Computed values

Ti2ReHg (P4/mmm)
functional: the Boltzmann equation for a metal (on r2SCAN's electron-phonon coupling, with PBEsol's spin-orbit correction)
electron λ_mfp (300 K, r2SCAN, any SOC correction applied): 4.4 nm
resistivity due to electron-phonon scattering at 300 K: 32.88 μΩ·cm
line resistivity at 8 nm linewidth and 300 K (square cross-section, r2SCAN with any spin-orbit coupling correction): 42.5 μΩ·cm
Drude momentum relaxation time of electrons at 300 K in r2SCAN, with any spin-orbit coupling correction included: 10.9 fs
maximum-to-minimum directional resistivity ratio from r2SCAN with any spin-orbit coupling correction: 1.09
lowest principal value of ρe-ph at 300 K from r2SCAN with any correction for spin-orbit interaction: 31.95 μΩ·cm

tetragonal ScRu2Al (P4/mmm)
functional: phonons alone in r2SCAN, at 300 K
electron λ_mfp (300 K, r2SCAN, any SOC correction applied): 6.2 nm
resistivity due to electron-phonon scattering at 300 K: 13.10 μΩ·cm